First-principles data

formula  space group  case  functional  result
orthorhombic ScCuBaS3  No. 63  La-for-Ba substitution (La_Ba), growth conditions most conducive to defect formation  r2SCAN with HSE06 band edges  defect formation energy E^f for a mid-gap Fermi level 0.16 eV
AgGaSiO4  I-4  -  r2SCAN meta-GGA  principal EFG component Vzz at the Ag site 6.58 ×10²¹ V/m²; silver electric field gradient (EFG) asymmetry parameter 0.00; principal EFG component Vzz at the Ga site 1.38 ×10²¹ V/m²; gallium electric field gradient (EFG) asymmetry parameter 0.00; absolute value of the nuclear quadrupole coupling constant of gallium 5.71 MHz; frequency of the uppermost Ga NQR line 2.85 MHz
tetragonal IrRh6Sc  No. 123  -  r2SCAN meta-GGA  resistivity–mean free path product along the worst axis 7.99 ×10⁻¹⁶ Ω m²
monoclinic C16H13ClO2  No. 4  -  r2SCAN+rVV10  hull distance 222 meV atom⁻¹; cohesion energy 5.14 eV per atom; calculated density 1.46 g/cm3
tetragonal Cu2O  No. 141  calculated at 300 K  r2SCAN meta-GGA  ω at 50% κph accumulation (100 nm grains) 122 cm⁻¹; ω at 90% κph accumulation (100 nm grains) 287 cm⁻¹
Sr2NiReO6  I4/m  -  r2SCAN meta-GGA  E_form -2.3 eV per atom
MgHg2Cd2Te5  I-4m2  -  HSE06 hybrid DFT  calculated energy gap 1.1 eV
CoGa4Al  I4/mcm  -  r2SCAN meta-GGA  mean interband ε″ (800–2500 nm) 31
monoclinic Ti8GeSb2  No. 12  -  r2SCAN meta-GGA  resistivity–mean free path product along the worst axis 46.8 ×10⁻¹⁶ Ω m²; spin polarisation of the current -13 %
Ag2PdSnF8  P-1  -  r2SCAN meta-GGA  stiffness coefficient c44 11.2 GPa; stiffness coefficient c55 8.3 GPa; stiffness coefficient c66 20.6 GPa; stiffness coefficient c14 0.8 GPa; stiffness coefficient c15 -1.8 GPa; stiffness coefficient c16 -0.2 GPa
hexagonal Al2PtPdZr2  No. 187  -  r2SCAN meta-GGA  average volume of zirconium atoms by Bader partitioning 14.4 Å^3; average volume of palladium atoms by Bader partitioning 24.9 Å^3; average volume of platinum atoms by Bader partitioning 29.2 Å^3; average volume of aluminum atoms by Bader partitioning 10.1 Å^3
Mo5Al22  Fdd2  neutral Mo vacancy, site 16b at 0.03 0.14 0.77, Mo-rich  r2SCAN meta-GGA  formation energy before relaxation 3.16 eV; net moment change 0.0 μB